triclinic zinc molybdate by BLYP (remark: of the electrons alone, at long wavelengths) => index of refraction (n) 1.88, refractive index anisotropy (Δn) 0.0920
Ba5Er8Zn4O21 in I4/m by r2SCAN => vibrational Helmholtz free energy at 50 K 51 meV atom⁻¹, vibrational Helmholtz free energy at 100 K 48 meV atom⁻¹, vibrational Helmholtz free energy at 200 K 36 meV atom⁻¹, vibrational Helmholtz free energy at 298 K 14 meV atom⁻¹, vibrational Helmholtz free energy at 600 K -91 meV atom⁻¹, vibrational Helmholtz free energy at 1000 K -287 meV atom⁻¹